Computed values

At the DFT-r2SCAN level, hexagonal Os2N (space group P6_3/mmc) shows a unit cell volume (6 atoms) of 67.86 Å³.
According to r2SCAN+SOC, rhombohedral ordered In0.25Al0.75As0.5Sb0.5 (space group R3m) has a unit cell volume (hexagonal axes) of 660.1 Å³ and a number of atoms in the cell of 24.
According to DFT-r2SCAN, tetragonal cadmium indium selenide (CdIn2Se4) (space group I-42m) has a unit cell volume of 408.3 Å³, a number of formula units Z of 2 and a volume per atom of 29.16 Å³.
At the DFT-PBEsol level, monoclinic NbAlF5 (space group C2/m) (remark: doubtful: it relaxed to a cell whose proportions differ from the given one's by over 8%) shows a unit cell volume of 181.5 Å³ and a number of formula units Z of 2.